Computed values

Crystal & Symmetry & Method & Result \\
\hline
SnGeSi$_2$O$_8$ & P1, triclinic & GGA-PBEsol & unit cell volume 213.9 Å³; number of formula units Z 1; volume per atom 17.82 Å³ \\
ScInGa$_2$O$_6$ & R3, rhombohedral & PET-OMAD-S (machine-learned potential) & cell volume (hexagonal axes, 30 atoms) 324.6 Å³ \\
Zr(BH4)4 & P-43m & r2SCAN+rVV10 & cell volume (21 atoms) 191.7 Å³ \\
molybdenum (Mo) & Im-3m, cubic & spline MEAM (force field) & unit-cell volume (2 atoms) 31.78 Å³ \\
FrPdH$_2$ & Cmcm, orthorhombic & HSE & unit-cell volume (Z = 4) 380.4 Å³ \\
Mg$_2$Ir$_5$GeB$_2$ & P4/mbm, tetragonal & r²SCAN & volume of the conventional unit cell 258.2 Å³; number of formula units Z 2 \\
NaCl-type scandium monohydride & - & r²SCAN & cell volume V (Z = 4) 93.36 Å³ \\
Mg$_2$Cd$_2$HgTe$_2$Se$_3$ & P1, triclinic & r2SCAN+D3(BJ)-ATM & unit-cell volume 301.2 Å³; number of formula units Z 1 \\
ScNiRh$_2$B & P4/mmm, tetragonal & r²SCAN & cell volume (5 atoms) 64.80 Å³ \\
V$_4$Ga$_2$CN & P-3m1, trigonal & r²SCAN & unit-cell volume 93.12 Å³; number of formula units Z 1 \\
LaCr$_3$O$_6$ & C2/m, monoclinic & r2SCAN+U & unit cell volume 254.6 Å³; number of formula units Z 2 \\
InGa4N5 & I-4 & GGA-PBEsol & cell volume V 241.9 Å³; number of formula units Z 2; volume per atom 12.09 Å³ \\
B2 TiZn & Pm-3m, cubic & r²SCAN & unit cell volume (2 atoms) 30.53 Å³ \\
La3Ni2In7 & Cmmm & r²SCAN & unit cell volume (24 atoms) 598.3 Å³ \\
SbIn3Se6 & P21/m & SevenNet-l3i5+D3(BJ) (machine-learned potential) & unit cell volume (20 atoms) 524.4 Å³; volume per atom 26.22 Å³ \\
bismuth oxytelluride (Bi$_2$O$_2$Te) & I4/mmm, tetragonal & SevenNet-0 (machine-learned potential) & cell volume (Z = 2) 207.6 Å³ \\